Simulation summary

## monoclinic Ir2Ni2Co3 (C2/m, monoclinic)
r2SCAN results
D(E_F) with spin-orbit interaction: 0.79 per eV per atom
atomization energy per atom with SOC: 5.10 eV atom⁻¹

## hexagonal Ti3C2Bi (P63/mmc, hexagonal)
r2SCAN results
D(E_F) with spin-orbit interaction: 0.49 per eV per atom

## monoclinic Ga2Pt4Y3 (C2/m, monoclinic)
r2SCAN results
D(E_F) with spin-orbit interaction: 0.49 per eV per atom

## rhombohedral CuIr3 (R-3m, rhombohedral)
r2SCAN results
D(E_F) with spin-orbit interaction: 0.75 per eV per atom
atomization energy per atom with SOC: 5.73 eV atom⁻¹

## Ta4Nb7 (P-1)
r2SCAN results
D(E_F) with spin-orbit interaction: 1.34 per eV per atom
atomization energy per atom with SOC: 6.78 eV atom⁻¹

## TaRh4Pt2 (P1)
r2SCAN results
D(E_F) with spin-orbit interaction: 0.88 per eV per atom
atomization energy per atom with SOC: 5.95 eV atom⁻¹

## Ta6RhIr (Pm-3)
r2SCAN results
D(E_F) with spin-orbit interaction: 0.34 per eV per atom
atomization energy per atom with SOC: 7.56 eV atom⁻¹

## tetragonal SnPd7P2Te2 (I4/mmm, tetragonal)
r2SCAN results
D(E_F) with spin-orbit interaction: 0.33 per eV per atom

## hexagonal Bi3Gd5 (P63/mcm, hexagonal)
r2SCAN+rVV10 results
D(E_F) with spin-orbit interaction: 0.38 per eV per atom

## trigonal ZnAu10Mg6 (P-31m, trigonal)
r2SCAN results
D(E_F) with spin-orbit interaction: 0.34 per eV per atom

## orthorhombic Zn3PtCa4 (Pmm2, orthorhombic)
r2SCAN results
D(E_F) with spin-orbit interaction: 0.67 per eV per atom
atomization energy per atom with SOC: 2.70 eV atom⁻¹

## orthorhombic IrSr3Ba (Cmc21, orthorhombic)
r2SCAN+rVV10 results
D(E_F) with spin-orbit interaction: 0.56 per eV per atom

## hexagonal Ga3IrRh2Zr3 (P-62m, hexagonal)
r2SCAN results
D(E_F) with spin-orbit interaction: 0.52 per eV per atom

## rhombohedral GaAuMg4 (R-3m, rhombohedral)
r2SCAN results
D(E_F) with spin-orbit interaction: 0.34 per eV per atom

## hexagonal Al3UC3 (P63/mmc, hexagonal)
r2SCAN results
D(E_F) with spin-orbit interaction: 0.21 per eV per atom

## orthorhombic InCu2Pt3 (Cmmm, orthorhombic)
r2SCAN results
D(E_F) with spin-orbit interaction: 0.32 per eV per atom

## La2AuAl2 (C2/m)
r2SCAN results
D(E_F) with spin-orbit interaction: 0.78 per eV per atom

## orthorhombic SnZn5La6 (Cmmm, orthorhombic)
r2SCAN results
D(E_F) with spin-orbit interaction: 1.12 per eV per atom

## tetragonal AuNi2Mn (P4/mmm, tetragonal)
r2SCAN results
D(E_F) with spin-orbit interaction: 0.67 per eV per atom

## Ca3Am2Sb3O14 (C2/m)
r2SCAN results
D(E_F) with spin-orbit interaction: 0.20 per eV per atom

## cubic Cr4NbTa (F-43m, cubic)
r2SCAN results
D(E_F) with spin-orbit interaction: 0.92 per eV per atom
atomization energy per atom with SOC: 4.53 eV atom⁻¹

## monoclinic Sn5GeTe7 (C2/m, monoclinic)
r2SCAN+rVV10 results
D(E_F) with spin-orbit interaction: 0.44 per eV per atom

## hexagonal PdHfAs (P-62m, hexagonal)
r2SCAN results
D(E_F) with spin-orbit interaction: 0.55 per eV per atom

## tetragonal PtPd2Y (P4/mmm, tetragonal)
r2SCAN results
D(E_F) with spin-orbit interaction: 0.49 per eV per atom

## monoclinic Ga2PtMg2 (C2/m, monoclinic)
r2SCAN results
D(E_F) with spin-orbit interaction: 0.33 per eV per atom

## rhombohedral Zn3Au3Zr2 (R3m, rhombohedral)
r2SCAN results
D(E_F) with spin-orbit interaction: 0.22 per eV per atom

## orthorhombic GaRhPt2 (Fmmm, orthorhombic)
r2SCAN results
D(E_F) with spin-orbit interaction: 0.66 per eV per atom

## orthorhombic AlPt5Mn2 (Pbam, orthorhombic)
r2SCAN results
D(E_F) with spin-orbit interaction: 0.32 per eV per atom
atomization energy per atom with SOC: 5.21 eV atom⁻¹

## orthorhombic Cu3Zr3Hf2 (Immm, orthorhombic)
r2SCAN results
D(E_F) with spin-orbit interaction: 0.77 per eV per atom
atomization energy per atom with SOC: 5.12 eV atom⁻¹

## Y6SbTe3S2 (C2/m)
r2SCAN+rVV10 results
D(E_F) with spin-orbit interaction: 0.40 per eV per atom

## monoclinic CoTeSe2 (P21/m, monoclinic)
r2SCAN+rVV10 results
D(E_F) with spin-orbit interaction: 0.49 per eV per atom

## orthorhombic Hf3B3C (Cmcm, orthorhombic)
r2SCAN results
D(E_F) with spin-orbit interaction: 0.25 per eV per atom
atomization energy per atom with SOC: 7.31 eV atom⁻¹